DFT results

crystal, space group, case, functional, remark, result
magnesium ruthenium phosphide (MgRu₂P), "Cmcm, no. 63", -, r²SCAN, -, energy above hull 14 meV/atom; cohesive energy 4.93 eV/atom; states at Fermi level 0.43 per eV per atom; unenhanced Sommerfeld coefficient 4.08 mJ/(mol K²); density 7.48 g/cm³
neodymium ruthenium phosphide (NdRu₂P₂), "I4/mmm, no. 139", -, r²SCAN, -, energy above hull 0.0 meV/atom; states at Fermi level 0.38 per eV per atom; unenhanced Sommerfeld coefficient 4.40 mJ/(mol K²); density 8.03 g/cm³
Rh2MnAl, Fm-3m, -, r²SCAN, -, energy above hull 0.0 meV/atom; cohesive energy 5.27 eV/atom; states at Fermi level 0.47 per eV per atom; unenhanced Sommerfeld coefficient 4.40 mJ/(mol K²); density 8.79 g/cm³
"amorphous Fe-Si-P-Zr (8 at.% Si, 5 at.% P and 5 at.% Zr, balance Fe)", -, -, r²SCAN, a learned potential made the glass, vibrational entropy at 300 K 3.42 k_B per atom; zero-point energy 39.2 meV/atom
calcium magnesium ruthenium oxide (Ca₂MgRuO₆), "P2₁/c, no. 14", -, r²SCAN, -, isochoric heat capacity (50 K) 21 J/(mol K); isochoric heat capacity (100 K) 73 J/(mol K); isochoric heat capacity (200 K) 154 J/(mol K); isochoric heat capacity (298 K) 195 J/(mol K); isochoric heat capacity (600 K) 233 J/(mol K); isochoric heat capacity (1000 K) 243 J/(mol K)
palladium platinum telluride (PdPt₃Te₈), "C2/m, no. 12", -, r²SCAN+rVV10, -, energy above hull 1 meV/atom; cohesive energy 3.98 eV/atom; states at Fermi level 0.43 per eV per atom; unenhanced Sommerfeld coefficient 12.1 mJ/(mol K²); density 9.56 g/cm³; formation energy with spin-orbit coupling -0.385 eV/atom
non-crystalline SiO₁.₄₅₅N₀.₃₆₄, -, -, r²SCAN+rVV10, a learned potential made the glass, vibrational entropy at 300 K 1.53 k_B per atom; zero-point energy 106 meV/atom
calcium nickel oxide (Ca₂Ni₂O₅), "P4/mmm, no. 123", biaxially strained by +1.2% in the (110) plane, PBEsol+DMFT, -, electronic heat capacity coefficient γ 23.985 mJ/(mol K²)
BaMgPdGa₂ intermetallic, "Imm2, no. 44", -, r²SCAN, -, energy above hull 91 meV/atom; cohesive energy 3.25 eV/atom; states at Fermi level 0.41 per eV per atom; unenhanced Sommerfeld coefficient 4.80 mJ/(mol K²); density 5.92 g/cm³
CsCl-type barium telluride (BaTe), -, -, "r²SCAN+rVV10, harmonic, at constant volume", -, harmonic heat capacity at 298 K by r2SCAN 49.4 J/(mol K)
BaAu₁₂Ga₆ intermetallic, "R3̄m, no. 166", -, r²SCAN, -, energy above hull 79 meV/atom; cohesive energy 3.40 eV/atom; states at Fermi level 0.30 per eV per atom; unenhanced Sommerfeld coefficient 13.5 mJ/(mol K²); density 13.14 g/cm³; formation energy with spin-orbit coupling -0.237 eV/atom
niobium selenide (Nb₂Se₅), "C2/m, no. 12", -, PBEsol+DMFT, -, electronic heat capacity coefficient γ 3.752 mJ/(mol K²)
ordered Ga₀.₅Al₀.₅P₀.₅Sb₀.₅, "Pmm2, no. 25", -, GGA-PBEsol, -, lowest optical phonon at the zone centre (negative if imaginary) 71.74 cm⁻¹; mean linear thermal expansion coefficient at 300 K 4.583 10⁻⁶/K; mean Grüneisen parameter at 300 K 0.592; heat capacity at constant pressure at 300 K 45.00 J/(mol K); entropy at 298.15 K 60.60 J/(mol K)
SrIrIn₆ intermetallic, "Pmma, no. 51", -, r²SCAN, -, energy above hull 0.0 meV/atom; cohesive energy 3.30 eV/atom; states at Fermi level 0.26 per eV per atom; unenhanced Sommerfeld coefficient 4.80 mJ/(mol K²); density 8.10 g/cm³; formation energy with spin-orbit coupling -0.389 eV/atom
V₂RhPd₂Pt intermetallic, "Pmc2₁, no. 26", -, r²SCAN, -, energy above hull 51 meV/atom; cohesive energy 5.17 eV/atom; states at Fermi level 0.81 per eV per atom; unenhanced Sommerfeld coefficient 11.52 mJ/(mol K²); density 11.83 g/cm³; formation energy with spin-orbit coupling -0.390 eV/atom
MoAgZn₂ intermetallic, "P4/mmm, no. 123", -, PBEsol+DMFT, -, electronic heat capacity coefficient γ 3.184 mJ/(mol K²)
ordered Hf₀.₂₅Zr₀.₇₅Sb₀.₅P₀.₅, "P3m1, no. 156", -, r²SCAN, -, energy above hull 0.0 meV/atom; cohesive energy 5.66 eV/atom; states at Fermi level 0.24 per eV per atom; unenhanced Sommerfeld coefficient 1.12 mJ/(mol K²); density 7.45 g/cm³; formation energy with spin-orbit coupling -1.245 eV/atom
La4BiSb2As, P2/m, -, r²SCAN+rVV10, -, energy above hull 26 meV/atom; cohesive energy 5.03 eV/atom; states at Fermi level 0.06 per eV per atom; unenhanced Sommerfeld coefficient 1.20 mJ/(mol K²); density 6.64 g/cm³; formation energy with spin-orbit coupling -1.522 eV/atom
discandium carbide (Sc2C), "Fd3̄m, no. 227", -, GGA-PBEsol, -, lowest optical phonon at the zone centre (negative if imaginary) 176.1 cm⁻¹; mean linear thermal expansion coefficient at 300 K 6.994 10⁻⁶/K; mean Grüneisen parameter at 300 K 0.887; heat capacity at constant pressure at 300 K 64.05 J/(mol K); entropy at 298.15 K 63.18 J/(mol K)
ordered Ba₀.₅Sr₀.₅Mg₂, "F4̄3m, no. 216", -, r²SCAN, -, lowest optical phonon at the zone centre (negative if imaginary) 93.78 cm⁻¹; mean linear thermal expansion coefficient at 300 K 21.24 10⁻⁶/K; mean Grüneisen parameter at 300 K 1.268; heat capacity at constant pressure at 300 K 75.84 J/(mol K); entropy at 298.15 K 120.99 J/(mol K)
TaAu₃Se₂Te₂, "Cmm2, no. 35", -, r²SCAN, -, lowest optical phonon at the zone centre (negative if imaginary) 28.88 cm⁻¹; mean linear thermal expansion coefficient at 300 K 12.63 10⁻⁶/K; mean Grüneisen parameter at 300 K 0.879; heat capacity at constant pressure at 300 K 195.20 J/(mol K); entropy at 298.15 K 368.96 J/(mol K)
BiY₆P₃Se₂, "C2/m, no. 12", -, r²SCAN, -, energy above hull 35 meV/atom; cohesive energy 5.36 eV/atom; states at Fermi level 0.32 per eV per atom; unenhanced Sommerfeld coefficient 9.0 mJ/(mol K²); density 5.58 g/cm³; formation energy with spin-orbit coupling -1.838 eV/atom
barium tin antimonide (BaSn₄Sb₂), "R3̄m, no. 166", -, r²SCAN+rVV10, -, energy above hull 158 meV/atom; cohesive energy 3.33 eV/atom; states at Fermi level 0.35 per eV per atom; unenhanced Sommerfeld coefficient 5.74 mJ/(mol K²); density 6.30 g/cm³; formation energy with spin-orbit coupling -0.229 eV/atom
Pt₈NiPd intermetallic, "P4/m, no. 83", -, PBEsol+DMFT, -, electronic heat capacity coefficient γ 48.38 mJ/(mol K²)
B19 PtTi, "Pmma, no. 51", -, PBEsol+DMFT, -, electronic heat capacity coefficient γ 5.690 mJ/(mol K²)
nickel titanium oxide (NiTi₂O₅), "Cmcm, no. 63", -, r²SCAN+U, -, volume at 300 K 11.46 Å³/atom; density at 300 K 4.25 g/cm³; static bulk modulus 184 GPa; bulk modulus at 0 K 179 GPa; bulk modulus at 300 K 177 GPa; heat capacity at constant pressure at 300 K 152.0 J/(mol K)
Yb4Rh7Sb6, Im-3m, -, r²SCAN, -, energy above hull 0.0 meV/atom; cohesive energy 4.51 eV/atom; states at Fermi level 1.44 per eV per atom; unenhanced Sommerfeld coefficient 57.5 mJ/(mol K²); density 10.74 g/cm³; formation energy with spin-orbit coupling -0.900 eV/atom
Ba₅Y intermetallic, "P4/mmm, no. 123", -, r²SCAN, -, energy above hull 114 meV/atom; cohesive energy 2.27 eV/atom; states at Fermi level 0.96 per eV per atom; unenhanced Sommerfeld coefficient 13.56 mJ/(mol K²); density 3.60 g/cm³
Co2NiAl, I-4m2, -, PBEsol+DMFT, -, electronic heat capacity coefficient γ 65.32 mJ/(mol K²)
IrCo₆Ni₅ intermetallic, "Cmmm, no. 65", +4.5% uniaxial deformation along [001], PBEsol+DMFT, -, electronic heat capacity coefficient γ 282.8 mJ/(mol K²)
amorphous Al-Y-K-O (cation ratio Al:Y:K = 77:12:11), -, -, r²SCAN+rVV10, a learned potential made the glass, vibrational entropy at 300 K 1.90 k_B per atom; zero-point energy 83.7 meV/atom
ordered TiI₂.₅Br₀.₅, "Amm2, no. 38", -, PBEsol+DMFT, -, electronic heat capacity coefficient γ 23.652 mJ/(mol K²)